Calculated properties

formula  symmetry  method  remark  result
tungsten chromium oxide W3CrO12  Pmm2  PET-MAD-S 1.6 (machine-learned potential)  -  cell volume V 216.9 Å³; number of formula units Z 1
sodium lanthanum silver telluride NaLa2AgTe4  P2/m  r2SCAN  -  conventional cell volume (Z = 1) 265.2 Å³; volume per atom 33.15 Å³
Ba4Sr3O2(O2)5  C2/c  HSE06  -  cell volume 1281 Å³; number of formula units Z 4
V3Te2Se4  Cm  rev-vdW-DF2  -  unit cell volume (18 atoms) 380.9 Å³
aluminum niobium oxide AlNbO4  P2_12_12  SevenNet-l3i5 (machine-learned potential)  -  cell volume V 126.6 Å³; number of formula units Z 2
Mg8H15F  Cm  HSE06  -  conventional cell volume (48 atoms) 747.8 Å³
yttrium gallium nitride YGaN2  P2/m  r2SCAN  -  cell volume 146.3 Å³; number of atoms in the cell 12
ferruccite (NaBF4)  Cmcm  CHGNet 0.3.0+D3(BJ) (machine-learned potential)  -  volume of the unit cell 283.2 Å³; number of formula units Z 4; volume per atom 11.80 Å³
zirconium antimonide Zr3Sb  I-4  r2SCAN  -  unit cell volume (32 atoms) 743.0 Å³
ferroelectric LiNbO3  R3c  r2SCAN  -  unit-cell volume (hexagonal axes, Z = 6) 317.4 Å³
chalcopyrite ZnGeAs2  I-42d  LDA  -  volume of the conventional unit cell 357.6 Å³; number of formula units Z 4; volume per atom 22.35 Å³
Ta2TiSiC4  P3m1  r²SCAN+SOC  -  unit cell volume 102.9 Å³; number of formula units Z 1; volume per atom 12.87 Å³
titanium nitride Ti3N4  R-3m  r2SCAN  -  unit cell volume (hexagonal axes, Z = 3) 208.9 Å³
lead iron tantalum oxide Pb2FeTaO6  Pmm2  MACE-MPA-0 (machine-learned potential)  not the ground state  volume of the conventional unit cell 136.0 Å³; number of formula units Z 1; volume per atom 13.60 Å³
L12-ordered CuAu3  -  WC  -  volume of the unit cell (4 atoms) 63.46 Å³
BaSr3Zn2As2Sb2  Pm  PBEsol  -  volume of the unit cell 307.9 Å³; number of formula units Z 1
Ga5N3As2  R3m  PBEsol0  -  unit cell volume (hexagonal axes, 30 atoms) 451.5 Å³
ZrSi3CGe3  Pmm2  mBEEF  -  unit-cell volume 154.2 Å³; number of atoms in the cell 8; volume per atom 19.28 Å³
scandium yttrium aluminum oxide ScY2AlO6  P-6m2  MACE-MPA-0 (machine-learned potential)  -  unit-cell volume 129.8 Å³; number of formula units Z 1
Ga2B2P3Sb  R3m  MACE-MPA-0 (machine-learned potential)  -  conventional cell volume (hexagonal axes) 429.9 Å³; number of atoms in the cell 24
HfTiV2Zn12  I4/mmm  PBE  -  unit cell volume 474.3 Å³; number of formula units Z 2
Cs2TeSe4  Cmcm  r²SCAN+rVV10  -  volume of the unit cell 977.5 Å³; number of formula units Z 4
calcium platinum antimonide CaPtSb  Pnma  r²SCAN+rVV10  -  conventional cell volume 264.2 Å³; number of atoms in the cell 12; volume per atom 22.02 Å³
ordered Ba1.5Sr0.5CaTcO6  P-4  SevenNet-0 (machine-learned potential)  -  unit cell volume 299.4 Å³; number of atoms in the cell 20
Mg3MnTe4  Pmm2  r2SCAN  -  cell volume 266.6 Å³; number of formula units Z 1; volume per atom 33.32 Å³
gold aluminum telluride AuAlTe2  Cc  r²SCAN+rVV10  -  cell volume (Z = 4) 479.2 Å³; volume per atom 29.95 Å³
HfZrSn2O8  Pm  r2SCAN  -  volume of the unit cell 140.0 Å³; number of formula units Z 1; volume per atom 11.67 Å³
intermetallic CaYCuZn  F-43m  PBEsol  -  volume of the conventional unit cell (16 atoms) 341.2 Å³
copper gold silicide CuAu5Si  P4/mmm  r2SCAN  -  unit-cell volume (Z = 1) 118.3 Å³
potassium tin hydride KSnH  Ama2  PBEsol  -  volume of the conventional unit cell (Z = 4) 319.8 Å³; volume per atom 26.65 Å³
potassium tantalum bromide K2TaBr6  Fm-3m  PBEsol  -  unit cell volume 1102 Å³; number of atoms in the cell 36
zinc hafnium fluoride ZnHfF6  P312  r2SCAN  -  conventional cell volume 106.5 Å³; number of atoms in the cell 8; volume per atom 13.31 Å³